DFT results

Calculations on TaLaBa2O6 (R-3) with DFT (PBEsol) yield a conventional cell volume (hexagonal axes) of 475.8 Å³ and a number of atoms in the cell of 30. Calculations on HfSi5N8 (Pm) with GFN1-xTB (tight binding) yield a conventional cell volume (Z = 1) of 168.4 Å³. With DFT (PBEsol), we obtain for NaH (Fm-3m) a conventional cell volume of 110.0 Å³ and a number of atoms in the cell of 8. Calculations on Al6P5As (P3m1) with GFN1-xTB (tight binding) yield a conventional cell volume (Z = 1) of 257.6 Å³. With hybrid DFT (HSE06), we obtain for Ni2V4O9 (P-3c1) a conventional cell volume (Z = 2) of 295.8 Å³. Calculations on Pd4Pt4Mg (I4/mmm) with EAM (force field) yield a conventional cell volume (Z = 2) of 273.6 Å³. Calculations on IrV6Sb (Pm-3) with DFT (r2SCAN) yield a conventional cell volume of 113.3 Å³, a number of formula units Z of 1 and a volume per atom of 14.16 Å³. With DFT (PBEsol), we obtain for GaIr2Zr (I4/mmm) a conventional cell volume (8 atoms) of 124.4 Å³.